| compound | space group | theory | remark | lowest photon energy with direct absorption coefficient α_dir ≥ 1 μm⁻¹ [eV] | calculated absorption onset relative to the band gap [eV] | lowest photon energy with direct absorption coefficient α_dir ≥ 10 μm⁻¹ [eV] | direct absorption coefficient at 589 nm [per μm] | ideal solar cell efficiency for a 0.5 μm thick absorber with direct absorption only [%] |
|---|---|---|---|---|---|---|---|---|
| rhombohedral PbLiRb2F6 | R-3m | r2SCAN shifted to the HSE06 gap | - | 2.78 | 0.10 | 6.24 | 0.00 | 3.7 |
| triclinic C17H22O5S | P1 | r2SCAN+rVV10 shifted to the HSE06 gap | - | 4.57 | 0.01 | 4.84 | 0.00 | 0.0 |
| trigonal Ac2O2CN2 | P-3m1 | r2SCAN shifted to the HSE06 gap | - | 5.38 | 0.79 | 5.68 | 0.00 | 0.0 |
| CsKNa2I4 | P2/m | r2SCAN+rVV10 shifted to the HSE06 gap | - | 4.70 | 0.05 | 5.55 | 0.00 | 0.0 |
| monoclinic C14H13PS | P21 | r2SCAN+rVV10 shifted to the HSE06 gap | - | 4.24 | 0.03 | 4.51 | 0.00 | 0.0 |
| orthorhombic RbB3O5 | P212121 | r2SCAN shifted to the HSE06 gap | - | 7.90 | 0.69 | 8.58 | 0.00 | 0.0 |
| trigonal DyPbCsI6 | P312 | r2SCAN+rVV10 shifted to the HSE06 gap | 4f levels left out | 4.01 | 0.01 | 4.08 | 0.00 | 0.0 |
| tetragonal ZnPbBr4 | I41/amd | r2SCAN+rVV10 shifted to the HSE06 gap | - | 4.24 | 0.01 | 4.31 | 0.00 | 0.0 |
| orthorhombic MoRb3H7 | Fmm2 | r2SCAN shifted to the HSE06 gap | - | 3.39 | 0.15 | 4.87 | 0.00 | 1.1 |